Calculated properties

## L21 Ni$_2$CuSn, (111)-plane biaxial strain: -3%
PBEsol+DMFT results
electronic heat capacity coefficient γ: 5.412 mJ/(mol K²)

## Ta$_3$Co in Cmmm, pressure: 8 GPa
PBEsol+DMFT results
electronic heat capacity coefficient γ: 12.080 mJ/(mol K²)

## C15 NbCo2 in Fd-3m, +1% biaxial strain in the (001) plane
PBEsol+DMFT results
electronic heat capacity coefficient γ: 14.712 mJ/(mol K²)
lab value: unstrained NbCo2 (MgCu2 type, Fd-3m): Sommerfeld coefficient 18.9 mJ/(mol K²)

## PtRhCo$_8$ in P4/m, +3% biaxial strain in (001), no Poisson relaxation
PBEsol+DMFT results
electronic heat capacity coefficient γ: 242.4 mJ/(mol K²)